DFT results

Within r²SCAN+rVV10, monoclinic Na₂LaPrS₄ (P2/m) (remark: 4f levels left out) is found to have a formation energy relative to the convex hull of 0.0 meV atom⁻¹ and a crystal density of 3.80 g/cm³. trigonal CsCrOsO₆ (P312) was studied in r²SCAN, where its formation energy relative to the convex hull equals 108 meV atom⁻¹, its atomization energy per atom equals 4.85 eV per atom, its crystal density equals 5.18 g/cm³ and its ΔEf with SOC equals -1.592 eV per atom. Within r²SCAN, cubic CrSbTe (P2₁3) is found to have a formation energy relative to the convex hull of 39 meV atom⁻¹, an atomization energy per atom of 3.02 eV per atom, a crystal density of 6.73 g/cm³ and a ΔEf with SOC of -0.250 eV per atom. Within r²SCAN+U, triclinic NaPb₂VF₈ (P1̄) is found to have a formation energy relative to the convex hull of 48 meV atom⁻¹, a crystal density of 5.98 g/cm³ and a ΔEf with SOC of -2.764 eV per atom.